First-principles data

Crystal & Symmetry & Theory & Remark & Total magnetic moment [μB per formula unit] \\
\hline
pyrite-type MgSe2 & Pa-3 & r2SCAN & - & 0.00 \\
cubic SrVO3 & Pm-3m & r2SCAN+rVV10 & the magnetic order is undecided & 1.0 \\